Q: What does r2SCAN+U give for NdCu3Fe4O12 in Im-3 (remark: 4f levels left out)?
A: The ΔE<sub>hull</sub> is 0.0 meV atom⁻¹, the mass density is 6.15 g/cc and the net magnetisation without the 4f contribution is 0.00 μB per formula unit.

Q: What does r2SCAN+U+rVV10 give for MoH2Br6 in P-1?
A: The ΔE<sub>hull</sub> is 66 meV atom⁻¹ and the mass density is 4.11 g/cc.